The (201̄) face of La₆SnO₁₂ (P1̄) (O termination above 3 O) was studied in DFT (r2SCAN), where its outer atoms move out from slab middle (O) equals -0.17 Å.
The (221) face of PuOsB₄ (Cmmm) (2 B termination above B) was studied in DFT (r2SCAN), where its outer atoms move out from slab middle (B) equals -0.17 Å.
The (110) face of FeCo₃Ga₂ (P4/mmm) (FeCo₃Ga₂ termination above FeCo₃Ga₂) was studied in DFT (r2SCAN), where its outer atoms move out from slab middle (Fe) equals -0.07 Å, its outer atoms move out from slab middle (Co) equals -0.04 Å and its outer atoms move out from slab middle (Ga) equals 0.16 Å.
Within DFT (r2SCAN), the (0001) face of YAlSi₂ (P3̄m1) (Al termination above Si) is found to have an outer atoms move out from slab middle (Al) of -0.16 Å.
The (10-11) surface of Sr2Zn2Sb2O (P63/mmc) (ending in half a plane of SrZn2 over O) was studied in DFT (r2SCAN), where its outer atoms move out from slab middle (Sr) equals -0.31 Å and its outer atoms move out from slab middle (Zn) equals -0.45 Å.
Within DFT (r2SCAN), the (112̄0) face of Y₃CuSnS₇ (P6₃) (Y termination above Y and 2 S) is found to have an outer atoms move out from slab middle (Y) of -0.66 Å.
The (100) face of BS₂ (P2₁/c) (S termination above 2 S) was studied in r²SCAN+rVV10, where its outer atoms move out from slab middle (S) equals 0.00 Å.
The (101) face of SrCu₂O₂ (I4₁/amd) (half a layer of Cu termination above SrO) was studied in DFT (r2SCAN), where its outer atoms move out from slab middle (Cu) equals -0.89 Å.